Simulation summary

With r2SCAN, we obtain for the (100) face of CsCl-type osmium monosilicide a surface energy of 2.0 J/m2.
Calculations on the (100) surface of Ru3Ir [Imm2] (8.1 Å film) with r2SCAN yield a surface energy of 3.6 J/m2.
Calculations on the (010) surface of ScHf3 [Cmcm] with r2SCAN yield a surface energy of 1.8 J/m2.
With r2SCAN, we obtain for the (100) face of trirutile VTa2O6 (d_slab = 4.8 Å) (remark: not the ground state) a surface energy of 1.3 J/m2.